Computed values

SrRh₂Si₂ in I4/mmm; DFT-PBEsol; formation energy: -0.95 eV/atom
Se-Ge-S glass (32 at.% Ge and 5 at.% S, balance Se); r²SCAN+rVV10 (remark: a learned potential made the glass); harmonic phonon specific heat at 500 K: 0.326 kJ/(kg K); harmonic phonon specific heat at 600 K: 0.329 kJ/(kg K)
Rh₄In₃Sn in I4/mmm; DFT (r2SCAN); distance between the nearest rhodium and indium atoms: 2.76 Å; distance between the nearest rhodium and tin atoms: 2.76 Å
YI₃ (yttrium(III) iodide) in R3̄, at T = 300 K; r²SCAN+rVV10; upper cut-off frequency enclosing 50% of the integrated spectral thermal conductivity κ(ω) for 100 nm grains: 27 cm^-1; upper cut-off frequency enclosing 90% of the integrated spectral thermal conductivity κ(ω) for 100 nm grains: 72 cm^-1